Simulation summary

r2SCAN+rVV10 predicts that Sn2P2S6 (tin hypothiodiphosphate) (space group Pc) (absolute temperature 300 K) has a single-grain lattice thermal conductivity κl (a axis, 100 nm grain) of 0.62 W m-1 K-1, a lattice contribution to the thermal conductivity along b within one grain of size 100 nm of 0.52 W m-1 K-1 and a lattice thermal conductivity along the c axis within a single 100 nm grain of 0.51 W m-1 K-1. r2SCAN gives Ru2SbAs3 (space group Pm) (at 300 K) a single-grain lattice thermal conductivity κl (a axis, 100 nm grain) of 11 W m-1 K-1, a lattice contribution to the thermal conductivity along b within one grain of size 100 nm of 16 W m-1 K-1 and a lattice thermal conductivity along the c axis within a single 100 nm grain of 12 W m-1 K-1. r2SCAN gives B36CCa2Si9 (space group Cm) (absolute temperature 600 K) (remark: metallic, and in good metals electrons carry most of the heat; the lattice part leaves out scattering by electrons, so may be too high) a single-grain lattice thermal conductivity κl (a axis, 100 nm grain) of 6.5 W m-1 K-1, a lattice contribution to the thermal conductivity along b within one grain of size 100 nm of 6.0 W m-1 K-1 and a lattice thermal conductivity along the c axis within a single 100 nm grain of 6.8 W m-1 K-1. r2SCAN+U predicts that La2MnTiO6 (space group P21/c) (at 600 K) has a single-grain lattice thermal conductivity κl (a axis, 100 nm grain) of 1.8 W m-1 K-1, a lattice contribution to the thermal conductivity along b within one grain of size 100 nm of 1.5 W m-1 K-1 and a lattice thermal conductivity along the c axis within a single 100 nm grain of 1.8 W m-1 K-1. r2SCAN gives ZnAl2S4 (zinc thioaluminate) (space group I-4) (absolute temperature 600 K) a single-grain lattice thermal conductivity κl (a axis, 100 nm grain) of 3.4 W m-1 K-1, a lattice contribution to the thermal conductivity along b within one grain of size 100 nm of 3.4 W m-1 K-1 and a lattice thermal conductivity along the c axis within a single 100 nm grain of 3.8 W m-1 K-1. r2SCAN predicts that Ba3Ir2MgO9 (space group P-3m1) (absolute temperature 600 K) (remark: metallic, and in good metals electrons carry most of the heat; the lattice part leaves out scattering by electrons, so may be too high) has a single-grain lattice thermal conductivity κl (a axis, 100 nm grain) of 2.6 W m-1 K-1, a lattice contribution to the thermal conductivity along b within one grain of size 100 nm of 2.6 W m-1 K-1 and a lattice thermal conductivity along the c axis within a single 100 nm grain of 2.2 W m-1 K-1. r2SCAN+rVV10 predicts that Al2CaSe4 (space group Cccm) (absolute temperature 600 K) has a single-grain lattice thermal conductivity κl (a axis, 100 nm grain) of 1.7 W m-1 K-1, a lattice contribution to the thermal conductivity along b within one grain of size 100 nm of 0.72 W m-1 K-1 and a lattice thermal conductivity along the c axis within a single 100 nm grain of 0.71 W m-1 K-1. r2SCAN+U predicts that FeAl(BO3)2 (space group R-3) (at 300 K) has a single-grain lattice thermal conductivity κl (a axis, 100 nm grain) of 14 W m-1 K-1, a lattice contribution to the thermal conductivity along b within one grain of size 100 nm of 14 W m-1 K-1 and a lattice thermal conductivity along the c axis within a single 100 nm grain of 11 W m-1 K-1. r2SCAN gives K5O4Sc (space group Pmmn) (absolute temperature 300 K) a single-grain lattice thermal conductivity κl (a axis, 100 nm grain) of 1.9 W m-1 K-1, a lattice contribution to the thermal conductivity along b within one grain of size 100 nm of 1.8 W m-1 K-1 and a lattice thermal conductivity along the c axis within a single 100 nm grain of 1.3 W m-1 K-1. r2SCAN gives wollastonite (CaSiO3) (space group P-1) (at 600 K) a single-grain lattice thermal conductivity κl (a axis, 100 nm grain) of 2.0 W m-1 K-1, a lattice contribution to the thermal conductivity along b within one grain of size 100 nm of 3.1 W m-1 K-1 and a lattice thermal conductivity along the c axis within a single 100 nm grain of 1.9 W m-1 K-1. r2SCAN gives double perovskite InO6OsSr2 (absolute temperature 600 K) a single-grain lattice thermal conductivity κl (a axis, 100 nm grain) of 2.0 W m-1 K-1, a lattice contribution to the thermal conductivity along b within one grain of size 100 nm of 1.9 W m-1 K-1 and a lattice thermal conductivity along the c axis within a single 100 nm grain of 2.0 W m-1 K-1. r2SCAN predicts that AlGaMgO4 (space group P4122) (absolute temperature 600 K) has a single-grain lattice thermal conductivity κl (a axis, 100 nm grain) of 10 W m-1 K-1, a lattice contribution to the thermal conductivity along b within one grain of size 100 nm of 10 W m-1 K-1 and a lattice thermal conductivity along the c axis within a single 100 nm grain of 10 W m-1 K-1. r2SCAN+rVV10 gives SiSe2 (silicon diselenide) (space group P21/c) (absolute temperature 300 K) a single-grain lattice thermal conductivity κl (a axis, 100 nm grain) of 0.70 W m-1 K-1, a lattice contribution to the thermal conductivity along b within one grain of size 100 nm of 2.1 W m-1 K-1 and a lattice thermal conductivity along the c axis within a single 100 nm grain of 3.0 W m-1 K-1. r2SCAN+U predicts that Mg2NiO4 (space group Imma) (absolute temperature 600 K) has a single-grain lattice thermal conductivity κl (a axis, 100 nm grain) of 12 W m-1 K-1, a lattice contribution to the thermal conductivity along b within one grain of size 100 nm of 8.5 W m-1 K-1 and a lattice thermal conductivity along the c axis within a single 100 nm grain of 8.0 W m-1 K-1. r2SCAN+U predicts that alpha-CoV2O6 (space group C2/m) (at 300 K) has a single-grain lattice thermal conductivity κl (a axis, 100 nm grain) of 3.2 W m-1 K-1, a lattice contribution to the thermal conductivity along b within one grain of size 100 nm of 5.8 W m-1 K-1 and a lattice thermal conductivity along the c axis within a single 100 nm grain of 3.2 W m-1 K-1. r2SCAN+rVV10 gives Cs4Se5U (space group I4) (absolute temperature 300 K) a single-grain lattice thermal conductivity κl (a axis, 100 nm grain) of 0.37 W m-1 K-1, a lattice contribution to the thermal conductivity along b within one grain of size 100 nm of 0.37 W m-1 K-1 and a lattice thermal conductivity along the c axis within a single 100 nm grain of 0.59 W m-1 K-1. r2SCAN predicts that Y4N2SeS2 (space group C2/m) (at 300 K) has a single-grain lattice thermal conductivity κl (a axis, 100 nm grain) of 3.2 W m-1 K-1, a lattice contribution to the thermal conductivity along b within one grain of size 100 nm of 6.9 W m-1 K-1 and a lattice thermal conductivity along the c axis within a single 100 nm grain of 3.8 W m-1 K-1. r2SCAN predicts that LaO2Rb (space group R-3m) (absolute temperature 300 K) has a single-grain lattice thermal conductivity κl (a axis, 100 nm grain) of 4.5 W m-1 K-1, a lattice contribution to the thermal conductivity along b within one grain of size 100 nm of 4.5 W m-1 K-1 and a lattice thermal conductivity along the c axis within a single 100 nm grain of 1.8 W m-1 K-1. r2SCAN+rVV10 gives BaFMgSb (space group P4/nmm) (absolute temperature 300 K) a single-grain lattice thermal conductivity κl (a axis, 100 nm grain) of 3.5 W m-1 K-1, a lattice contribution to the thermal conductivity along b within one grain of size 100 nm of 3.5 W m-1 K-1 and a lattice thermal conductivity along the c axis within a single 100 nm grain of 1.9 W m-1 K-1. r2SCAN+rVV10 predicts that Bi2Te3 (bismuth(III) telluride) (space group P-3m1) (absolute temperature 300 K) has a single-grain lattice thermal conductivity κl (a axis, 100 nm grain) of 1.8 W m-1 K-1, a lattice contribution to the thermal conductivity along b within one grain of size 100 nm of 1.8 W m-1 K-1 and a lattice thermal conductivity along the c axis within a single 100 nm grain of 0.37 W m-1 K-1. r2SCAN gives SmOF (samarium oxyfluoride) (space group R-3m) (absolute temperature 600 K) a single-grain lattice thermal conductivity κl (a axis, 100 nm grain) of 3.3 W m-1 K-1, a lattice contribution to the thermal conductivity along b within one grain of size 100 nm of 3.3 W m-1 K-1 and a lattice thermal conductivity along the c axis within a single 100 nm grain of 2.2 W m-1 K-1. r2SCAN gives Al2GeMgN4 (space group I-42m) (absolute temperature 600 K) a single-grain lattice thermal conductivity κl (a axis, 100 nm grain) of 23 W m-1 K-1, a lattice contribution to the thermal conductivity along b within one grain of size 100 nm of 23 W m-1 K-1 and a lattice thermal conductivity along the c axis within a single 100 nm grain of 21 W m-1 K-1. r2SCAN gives alpha-lanthanum disulfide (absolute temperature 600 K) a single-grain lattice thermal conductivity κl (a axis, 100 nm grain) of 1.2 W m-1 K-1, a lattice contribution to the thermal conductivity along b within one grain of size 100 nm of 1.4 W m-1 K-1 and a lattice thermal conductivity along the c axis within a single 100 nm grain of 1.2 W m-1 K-1. r2SCAN+rVV10 gives BeI2 (beryllium iodide) (space group I41/acd) (absolute temperature 300 K) a single-grain lattice thermal conductivity κl (a axis, 100 nm grain) of 0.52 W m-1 K-1, a lattice contribution to the thermal conductivity along b within one grain of size 100 nm of 0.52 W m-1 K-1 and a lattice thermal conductivity along the c axis within a single 100 nm grain of 0.73 W m-1 K-1. r2SCAN+U gives LiO4PV (space group Cmcm) (absolute temperature 300 K) a single-grain lattice thermal conductivity κl (a axis, 100 nm grain) of 10 W m-1 K-1, a lattice contribution to the thermal conductivity along b within one grain of size 100 nm of 8.4 W m-1 K-1 and a lattice thermal conductivity along the c axis within a single 100 nm grain of 11 W m-1 K-1. r2SCAN+rVV10 predicts that WTe2 (tungsten telluride) (space group R3m) (absolute temperature 300 K) has a single-grain lattice thermal conductivity κl (a axis, 100 nm grain) of 12 W m-1 K-1, a lattice contribution to the thermal conductivity along b within one grain of size 100 nm of 12 W m-1 K-1 and a lattice thermal conductivity along the c axis within a single 100 nm grain of 0.65 W m-1 K-1. r2SCAN+U predicts that Mn3O7Zn (space group R-3) (absolute temperature 300 K) has a single-grain lattice thermal conductivity κl (a axis, 100 nm grain) of 14 W m-1 K-1, a lattice contribution to the thermal conductivity along b within one grain of size 100 nm of 14 W m-1 K-1 and a lattice thermal conductivity along the c axis within a single 100 nm grain of 3.5 W m-1 K-1. r2SCAN gives AlO4ScZn (space group Imma) (absolute temperature 300 K) a single-grain lattice thermal conductivity κl (a axis, 100 nm grain) of 8.0 W m-1 K-1, a lattice contribution to the thermal conductivity along b within one grain of size 100 nm of 8.6 W m-1 K-1 and a lattice thermal conductivity along the c axis within a single 100 nm grain of 7.6 W m-1 K-1. r2SCAN predicts that Mg2MoN4Sr (space group Pmn21) (absolute temperature 600 K) has a single-grain lattice thermal conductivity κl (a axis, 100 nm grain) of 3.6 W m-1 K-1, a lattice contribution to the thermal conductivity along b within one grain of size 100 nm of 2.0 W m-1 K-1 and a lattice thermal conductivity along the c axis within a single 100 nm grain of 2.8 W m-1 K-1. r2SCAN predicts that Ca5N2S2 (space group C2/m) (absolute temperature 600 K) has a single-grain lattice thermal conductivity κl (a axis, 100 nm grain) of 1.8 W m-1 K-1, a lattice contribution to the thermal conductivity along b within one grain of size 100 nm of 2.0 W m-1 K-1 and a lattice thermal conductivity along the c axis within a single 100 nm grain of 1.7 W m-1 K-1. r2SCAN+rVV10 gives CuMnIn2Te4 (space group I-42m) (at 300 K) (remark: metallic, and in good metals electrons carry most of the heat; the lattice part leaves out scattering by electrons, so may be too high) a single-grain lattice thermal conductivity κl (a axis, 100 nm grain) of 1.3 W m-1 K-1, a lattice contribution to the thermal conductivity along b within one grain of size 100 nm of 1.3 W m-1 K-1 and a lattice thermal conductivity along the c axis within a single 100 nm grain of 1.0 W m-1 K-1. r2SCAN predicts that α-alane (absolute temperature 600 K) has a single-grain lattice thermal conductivity κl (a axis, 100 nm grain) of 19 W m-1 K-1, a lattice contribution to the thermal conductivity along b within one grain of size 100 nm of 19 W m-1 K-1 and a lattice thermal conductivity along the c axis within a single 100 nm grain of 26 W m-1 K-1.